Computed values

Task: estimate the Boltzmann equation in r²SCAN result for MgHg2Te3 [Imm2] (temperature: 300).
Answer: mean lattice thermal conductivity in r2SCAN at 300 K 0.751 W/(m K), lattice thermal conductivity in its worst direction at 300 K by the Boltzmann equation in r2SCAN 0.58 W/(m K), ratio of the best direction's lattice thermal conductivity to the worst's at 300 K by the Boltzmann equation in r2SCAN 1.53, mean width of the phonons, as a share of their frequency, at 300 K by the Boltzmann equation in r2SCAN 6.90 % and share of the lattice thermal conductivity that is tunnelling between modes at 300 K by the Boltzmann equation in r2SCAN 10.64 %